intermetallic Fe₂Pd₃Au (P4/mmm, #123), (110)-oriented surface, 3.9-Å-thick slab by PBEsol+DMFT → max. long-lived d moment (PM state) 2.984 Bohr magnetons, maximum equal-time d-shell moment 3.065 Bohr magnetons
LaCuO₃ (lanthanum copper oxide) (R-3c, #167), -2.4% axial strain in the [0001] direction by PBEsol+DMFT → max. long-lived d moment (PM state) 0.110 Bohr magnetons, maximum equal-time d-shell moment 0.940 Bohr magnetons, m*/m_band 1.318
intermetallic ScV₂ (P6/mmm, #191), biaxially strained by +3% in the (0001) plane by PBEsol+DMFT → max. long-lived d moment (PM state) 0.407 Bohr magnetons, maximum equal-time d-shell moment 2.030 Bohr magnetons, m*/m_band 1.386
intermetallic HfPdFeGa (I-4m2, #119), +2.4% shear, axes [001] and [110] by PBEsol+DMFT → max. long-lived d moment (PM state) 0.976 Bohr magnetons, maximum equal-time d-shell moment 1.890 Bohr magnetons, m*/m_band 2.443
intermetallic TaMnNiRh (I-4m2, #119), uniaxially strained by +1.5% along [001], zero transverse strain by PBEsol+DMFT → max. long-lived d moment (PM state) 2.580 Bohr magnetons, maximum equal-time d-shell moment 3.003 Bohr magnetons
intermetallic Zr₂VAl₃ (R-3m, #166) by PBEsol+DMFT → max. long-lived d moment (PM state) 0.930 Bohr magnetons, maximum equal-time d-shell moment 2.147 Bohr magnetons, m*/m_band 1.432
Ba₂IrPdO₆ (barium iridium palladium oxide) (Fm-3m, #225) by PBEsol+DMFT → max. long-lived d moment (PM state) 0.434 Bohr magnetons, maximum equal-time d-shell moment 1.209 Bohr magnetons, m*/m_band 1.100
VMnCoNi (Pmmm) by PBEsol+DMFT → max. long-lived d moment (PM state) 1.251 Bohr magnetons, maximum equal-time d-shell moment 2.305 Bohr magnetons, m*/m_band 2.233
TaMoSi₂C₄ (P3m1, #156), under an applied pressure of 4 GPa by PBEsol+DMFT → max. long-lived d moment (PM state) 0.195 Bohr magnetons, maximum equal-time d-shell moment 1.756 Bohr magnetons, m*/m_band 1.078
CsNiF₃ (cesium nickel fluoride) (R3m, #160), substitutional Sb impurity at the Ni site (site 1 of 2), 1/6 substitution by PBEsol+DMFT → max. long-lived d moment (PM state) 1.948 Bohr magnetons, maximum equal-time d-shell moment 1.962 Bohr magnetons
MgMn2Rh3 (P4/mmm), neutral Rh vacancy (14-fold site), 24-atom cell by PBEsol+DMFT → max. long-lived d moment (PM state) 3.870 Bohr magnetons, maximum equal-time d-shell moment 3.989 Bohr magnetons
LiLuNiSn (F-43m) by PBEsol+DMFT → max. long-lived d moment (PM state) 0.009 Bohr magnetons, maximum equal-time d-shell moment 0.982 Bohr magnetons
Ti₃CrCN₃ (R3m, #160), neutral N on the C site, periodic cell with 32 atoms by PBEsol+DMFT → max. long-lived d moment (PM state) 1.990 Bohr magnetons, maximum equal-time d-shell moment 2.491 Bohr magnetons
TaCo2In (Fm-3m), Sn substituting for In, 25% Sn by PBEsol+DMFT → max. long-lived d moment (PM state) 0.554 Bohr magnetons, maximum equal-time d-shell moment 1.471 Bohr magnetons
TiBrI₂ (Ama2, #40), +1% axial strain in the [010] direction by PBEsol+DMFT → max. long-lived d moment (PM state) 0.817 Bohr magnetons, maximum equal-time d-shell moment 1.532 Bohr magnetons, m*/m_band 2.135
intermetallic Mn₄Ru₂AlGa₅ (I4mm, #107) by PBEsol+DMFT (remark: not the ground state) → max. long-lived d moment (PM state) 3.005 Bohr magnetons, maximum equal-time d-shell moment 3.284 Bohr magnetons
intermetallic NbIr₃ (Pm-3m, #221) by PBEsol+DMFT → max. long-lived d moment (PM state) 0.026 Bohr magnetons, maximum equal-time d-shell moment 1.691 Bohr magnetons, m*/m_band 1.011
Ti8Al2C3N3 (P3m1), O substituting for N (site 2 of 3), 11.1% O by PBEsol+DMFT → max. long-lived d moment (PM state) 0.115 Bohr magnetons, maximum equal-time d-shell moment 1.555 Bohr magnetons
HfFeCoSi (P4222) by PBEsol+DMFT → max. long-lived d moment (PM state) 0.314 Bohr magnetons, maximum equal-time d-shell moment 1.687 Bohr magnetons, m*/m_band 1.468